First-principles data

1. FeInF6 (space group P-31c, #163): r²SCAN+U field gradient Vzz (F) 11.3 ×10²¹ V/m², field gradient's asymmetry (F) 0.29
2. Rb2SnTe2Se (space group P-1): r²SCAN+rVV10 field gradient Vzz (Sn) -11.2 ×10²¹ V/m², field gradient's asymmetry (Sn) 0.90, field gradient Vzz (Se) -31.0 ×10²¹ V/m², field gradient's asymmetry (Se) 0.35